1. Y3Pt2Ge4 (space group C2/m): r2SCAN (remark: metallic, and in good metals electrons carry most of the heat) ratio of bulk to shear moduli (K/G) 2.02, longitudinal sound velocity 4.53 km s⁻¹, transverse wave speed cT 2.47 km s⁻¹, average elastic wave velocity vm 2.76 km s⁻¹, Debye temperature (ΘD) 299 K, κ_min 0.70 W/(m·K)